formula & space group & theory & remark & result \\
\hline
NbMo$_3$C$_2$N$_2$ & P3m1 & DFT (PBEsol) & - & unit-cell volume 82.15 Å³; number of atoms in the cell 8 \\
ReMnAl$_2$Si$_2$ & P$\bar{4}$m2 & DFT (PBEsol) & not the ground state & unit cell volume 89.42 Å³; number of atoms in the cell 6 \\
ZrNbTi$_2$O$_8$ & C222 & MACE-MPA-0 (machine-learned potential) & - & unit cell volume (24 atoms) 315.2 Å³; volume per atom 13.13 Å³ \\
Al$_5$Si & P$\bar{6}$2m & revTPSS & - & volume of the unit cell 94.28 Å³; number of formula units Z 1 \\
BaCu$_2$TiTe$_3$Se & P1 & r2SCAN meta-GGA & - & cell volume V (8 atoms) 243.1 Å³; volume per atom 30.38 Å³ \\
Ti$_2$ZnAl & I4/mmm & DFT (PBEsol) & - & unit cell volume (Z = 2) 121.9 Å³ \\
HfZrC2 & R-3m & DFT (PBEsol) & - & unit cell volume (hexagonal axes) 149.7 Å³; number of formula units Z 3 \\
ScSi & Cmcm & r2SCAN meta-GGA & - & conventional cell volume (32 atoms) 617.6 Å³ \\
AgHg2AlS4 & I-42m & HSE06 hybrid DFT & - & unit cell volume (Z = 2) 377.4 Å³; volume per atom 23.59 Å³ \\
Cr4MoW3N8 & P-3m1 & r2SCAN meta-GGA & doubtful & conventional cell volume 145.3 Å³; number of atoms in the cell 16 \\
Rb$_3$P$_2$Cl$_9$ & P$\bar{3}$m1 & r2SCAN+rVV10 & - & unit cell volume (14 atoms) 370.9 Å³; volume per atom 26.49 Å³ \\
Pd$_3$In & Pm$\bar{3}$m & DFT (PBEsol) & - & unit cell volume 62.60 Å³; number of formula units Z 1 \\
CsCl-type YAs & - & PET-OMat-S (machine-learned potential) & - & volume of the conventional unit cell (2 atoms) 45.87 Å³; volume per atom 22.94 Å³ \\
Au2Cu & P-3m1 & PW91 & - & unit-cell volume (3 atoms) 49.21 Å³ \\
Ti$_9$O$_2$N$_4$ & P$\bar{3}$c1 & r2SCAN meta-GGA & - & conventional cell volume 333.6 Å³; number of formula units Z 2; volume per atom 11.12 Å³ \\
Ta$_7$Mo & Cmmm & DFT (PBEsol) & - & unit cell volume (16 atoms) 277.2 Å³; volume per atom 17.32 Å³ \\
LiHf$_2$Ge$_2$ & P4/mbm & DFT (PBEsol) & - & unit cell volume (Z = 2) 172.6 Å³; volume per atom 17.26 Å³ \\
MoCo$_3$Ni$_4$ & I4/mmm & r2SCAN meta-GGA & - & cell volume (Z = 2) 178.9 Å³ \\
YNbO$_4$ & Cmmm & DFT (PBE) & - & unit cell volume (Z = 2) 160.7 Å³; volume per atom 13.39 Å³ \\
Ta$_2$O$_5$ & I4$_1$/amd & r2SCAN meta-GGA & - & unit-cell volume (Z = 4) 386.7 Å³ \\
ZrNbMn$_2$Ge$_2$ & P4mm & r2SCAN meta-GGA & - & unit-cell volume 94.50 Å³; number of formula units Z 1 \\
Pb2Ta15O32 & R-3 & MACE-MPA-0 (machine-learned potential) & - & unit cell volume (hexagonal axes) 1917 Å³; number of formula units Z 3 \\
Mg8Ir2MnCu & P422 & DFT (PBEsol) & not the ground state & unit cell volume (Z = 1) 219.2 Å³ \\
Ba$_3$SrO$_3$ & R3m & N12 & - & volume of the conventional unit cell (hexagonal axes) 624.3 Å³; number of atoms in the cell 21 \\
rutile HfO2 & P42/mnm & DFT (PBEsol) & - & unit-cell volume (Z = 2) 74.02 Å³; volume per atom 12.34 Å³ \\
Sc$_3$Ti$_2$N$_4$ & C2/m & r2SCAN meta-GGA & - & unit cell volume 212.6 Å³; number of atoms in the cell 18 \\
ordered Si$_{0.75}$Ge$_{0.25}$ & Fmm2 & DFT (PBEsol) & - & unit cell volume (16 atoms) 351.2 Å³ \\
NaUOsO$_6$ & P2$_1$ & r2SCAN+U & - & conventional cell volume (18 atoms) 242.6 Å³ \\
Li4Sr3Sn2N6 & C2/m & r2SCAN meta-GGA & - & unit cell volume 435.1 Å³; number of atoms in the cell 30 \\
AsP$_3$ & Cm & rVV10 & - & conventional cell volume 180.0 Å³; number of formula units Z 2 \\
Na$_3$NbSe$_2$Te$_2$ & Fmm2 & HSE06 hybrid DFT & - & conventional cell volume (32 atoms) 947.5 Å³ \\
HfAg & P4/nmm & PET-MAD (a learned potential that was trained on r2SCAN), at its own relaxed structure and not DFT's & - & volume of the conventional unit cell (Z = 2) 77.20 Å³ \\